Calculations on Nb4O5 (space group P4_2/nmc) with r2SCAN yield a largest atom-resolved magnetic moment of 0.17 Bohr magnetons, a spontaneous magnetization of 0.00 T and a min(E_non-FM) − E_FM of -13.5 meV per magnetic atom.
Calculations on InNi4U (space group F-43m) with r2SCAN yield a N_6d(E_F) of U in states/(eV·U atom) of 0.33, a N_5f(E_F) of U in states/(eV·U atom) of 1.57, a N_3d(E_F) of Ni in states/(eV·Ni atom) of 0.79, a N_5s(E_F) of In in states/(eV·In atom) of 0.014 and a N_5p(E_F) of In in states/(eV·In atom) of 0.39.
With r2SCAN, we obtain for AuBaBiCa (space group F-43m) a directionally averaged hole effective mass (harmonic mean) of 0.266 m_0.
With r2SCAN, we obtain for CrPd9Ti2 (space group P4/mmm) a bulk resistivity times mean free path along the axis where the product is largest of 39.9 ×10⁻¹⁶ Ω m².
With r2SCAN, we obtain for PdSZr3 (space group Cmcm) a reflectance (λ = 450 nm) of 45 %, a reflectance (λ = 550 nm) of 55 %, a reflectance (λ = 633 nm) of 60 % and a reflectance (λ = 650 nm) of 60 %.
With r2SCAN, we obtain for Au3Rb2 (space group Immm) a T_c assuming an effective Coulomb repulsion μ* of 0.10 of 0.00 K and a T_c assuming an effective Coulomb repulsion μ* of 0.16 of 0.00 K.
Calculations on Ba2OsO6 (space group Fm-3m) with r2SCAN yield an Os–O nearest-neighbor distance of 1.85 Å and a Ba–O nearest-neighbor distance of 2.91 Å.
Calculations on AsF4O4Sb3 (space group P1) with r2SCAN+D3(BJ) (remark: doubtful) yield an electron effective mass m* of 0.83 m_0.
Calculations on Ga7In3Sn2 (space group P2/m) with r2SCAN yield an average partial charge on indium by Bader partitioning of 0.21 e, an average partial charge on gallium by Bader partitioning of -0.09 e and an average partial charge on tin by Bader partitioning of -0.01 e.
With r2SCAN+rVV10, we obtain for ErSe2Tl (space group R-3m) a Tl 6s orbital occupancy per atom of 1.9, a band center ε_6s − E_VBM of occupied Tl states of -5.05 eV, a Tl 6p orbital occupancy per atom of 0.9, an Er 5d orbital occupancy per atom of 1.8, a Se 4p orbital occupancy per atom of 4.6 and a band center ε_4p − E_VBM of occupied Se states of -2.79 eV.
With r2SCAN, we obtain for FeGaTa4 (space group P4/mcc) an unscreened plasma frequency of 1.59 eV, a Fermi velocity v_F (rms) of 1.53 ×10⁵ m/s, a product of resistivity and mean free path of 34.0 ×10⁻¹⁶ Ω m², a minimum plasma frequency of 1.55 eV, a maximum Drude plasma frequency of 1.67 eV and a product of bulk resistivity and mean free path (ρ_0λ) along the optimal axis of 33.5 ×10⁻¹⁶ Ω m².
Calculations on A15 Cr3Ge (-3% isotropic strain within the (111) plane) with PBEsol (remark: doubtful: the average over energy may be far from the value at the Fermi level itself, and can even change the other way) yield a D(E) averaged from about 0.2 eV below to about 0.2 eV above E_F of 0.724 states/eV per atom.
Calculations on CdCu2S8Sn3 (space group R-3m) with r2SCAN yield an electron effective mass m* of 0.23 m_0.
With r2SCAN+rVV10, we obtain for N3O9Tb (space group P2_1/c) an average partial charge on terbium by Bader partitioning of 2.30 e, an average partial charge on nitrogen by Bader partitioning of 0.90 e and an average partial charge on oxygen by Bader partitioning of -0.56 e.
Calculations on GdYbRh2B2N2 (space group P4mm) with r2SCAN yield an unscreened plasma frequency of 2.55 eV, a Fermi velocity v_F (rms) of 2.00 ×10⁵ m/s, a product of resistivity and mean free path of 19.5 ×10⁻¹⁶ Ω m², a minimum plasma frequency of 1.88 eV, a maximum Drude plasma frequency of 2.83 eV and a product of bulk resistivity and mean free path (ρ_0λ) along the optimal axis of 16.0 ×10⁻¹⁶ Ω m².
With HSE06 with spin–orbit coupling, we obtain for the HgxCd1−xSe (x = 0.4375)/CdSe heterojunction on a (001) ZnTe substrate a CBO (CdSe relative to Hg0.4375Cd0.5625Se) of 0.524 eV, a VBO (Hg0.4375Cd0.5625Se relative to CdSe) of 0.256 eV, a theoretical E_g(Hg0.4375Cd0.5625Se) of 0.601 eV and a theoretical E_g(CdSe) of 1.381 eV.